Simulation summary

formula & space group & theory & unit cell volume [Å³] & number of formula units Z \\
\hline
Ca$_{2}$Cu$_{2}$AsSb & P$\bar{6}$m2, No. 187 & r2SCAN meta-GGA & 129.9 & 1 \\